DFT results

[PBEsol, quasi-harmonic to first order, at constant pressure] YThP2 (space group R-3m, #166): heat capacity at constant pressure at 300 K by PBEsol = 93.6 J/(mol K)